compound & symmetry & functional & result \\
\hline
TiPtS4 & P2/m & PBE+D3(BJ) & unit cell volume (6 atoms) 109.0 Å³ \\
InGa3Al3As7 & R3m & GFN1-xTB (tight binding) & volume of the conventional unit cell (hexagonal axes, 42 atoms) 972.8 Å³; volume per atom 23.16 Å³ \\